DFT results

At the r2SCAN level, BiSe$_{6}$W$_{3}$ [P$\bar{6}$m2] shows a unit cell volume (10 atoms) of 238.0 Å³ and a volume per atom of 23.80 Å³.
At the PET-OMat-S (machine-learned potential) level, Al$_{3}$FeLa$_{4}$O$_{12}$ [Im$\bar{3}$m] shows a unit cell volume (40 atoms) of 446.1 Å³ and a volume per atom of 11.15 Å³.
According to PET-OMat-S (machine-learned potential), Ag$_{2}$Si$_{2}$Y [I4/mmm] has a unit cell volume of 186.0 Å³ and a number of formula units Z of 2.
At the r2SCAN level, Na$_{3}$S$_{4}$U [P2/c] shows a unit cell volume of 365.0 Å³ and a number of formula units Z of 2.
At the TPSS level, PtPd [I41/amd] shows a unit cell volume of 120.5 Å³ and a number of formula units Z of 4.
According to r²SCAN+D4, Be$_{2}$CdSe$_{2}$Te [Cmc2$_{1}$] has a unit cell volume (Z = 4) of 524.3 Å³.
According to PBEsol, BaRh$_{2}$ [I4$_{1}$/amd] has a unit cell volume (Z = 4) of 281.0 Å³.
At the r2SCAN level, Ti$_{2}$VZn [P4/mmm] shows a unit cell volume (4 atoms) of 62.88 Å³ and a volume per atom of 15.72 Å³.
According to r²SCAN+D3(BJ), Ag$_{4}$Au$_{4}$Pd [I4/mmm] has a unit cell volume (18 atoms) of 300.4 Å³.
According to r2SCAN, CrNi$_{2}$Pt [I$\bar{4}$m2] has a unit cell volume (Z = 2) of 98.40 Å³.
At the r2SCAN level, F$_{6}$InNa$_{2}$Rb [R3] shows a unit cell volume (hexagonal axes) of 477.6 Å³ and a number of atoms in the cell of 30.
According to r²SCAN+rVV10, Sr2MnAlSe5 [Cmc21] has a unit cell volume (36 atoms) of 897.8 Å³.
At the PET-OMat-S (machine-learned potential) level, Th3P4-type Hf$_{3}$N$_{4}$ shows a unit cell volume (28 atoms) of 302.8 Å³.
At the r²SCAN+SOC level, Ge$_{2}$NbSc$_{2}$Ti [P$\bar{4}$m2] shows a unit cell volume (6 atoms) of 112.4 Å³.
At the r²SCAN+rVV10 level, BaHo$_{2}$O$_{5}$Zn [Pnma] shows a unit cell volume (36 atoms) of 484.2 Å³.
At the r2SCAN level, AuCY$_{3}$ [Pnma] shows a unit cell volume of 455.6 Å³ and a number of formula units Z of 4.